Simulation summary

r2SCAN+rVV10 and r2SCAN gives BaSrMgSbAs (Cmc21) (remark: signs depend on the cell's orientation) a piezo coefficient d15 of 1.4 pC/N, a piezo coefficient d24 of -28.1 pC/N, a piezo coefficient d31 of 3.2 pC/N, a piezo coefficient d32 of -6.5 pC/N and a piezo coefficient d33 of 2.5 pC/N.
r2SCAN and HSE06 gives Al3 B4 Eu1 O12 (C2, no. 5) (remark: signs depend on the cell's orientation) a piezo coefficient d14 of 40.1 pC/N, a piezo coefficient d16 of 2.5 pC/N, a piezo coefficient d21 of -8.0 pC/N, a piezo coefficient d22 of 9.1 pC/N, a piezo coefficient d23 of -1.1 pC/N and a piezo coefficient d25 of 7.4 pC/N.
DFT-r2SCAN gives Ca2 Ga1 In1 O5 (Cmc21, no. 36) (remark: signs depend on the cell's orientation) a piezo coefficient d15 of 7.7 pC/N, a piezo coefficient d24 of -1.0 pC/N, a piezo coefficient d31 of 0.6 pC/N, a piezo coefficient d32 of -3.1 pC/N and a piezo coefficient d33 of 5.8 pC/N.
DFT-r2SCAN predicts that B1 Pr1 S3 (Pna21, no. 33) (remark: signs depend on the cell's orientation) has a piezo coefficient d15 of -9.8 pC/N, a piezo coefficient d24 of -1.9 pC/N, a piezo coefficient d31 of -5.4 pC/N, a piezo coefficient d32 of 0.0 pC/N and a piezo coefficient d33 of 3.2 pC/N.